Simulation summary

When hexagonal YAuSi (space group P63mc) is calculated with r²SCAN+D3(BJ)-ATM+SOC (remark: doubtful), the cell volume (6 atoms) is 122.4 Å³.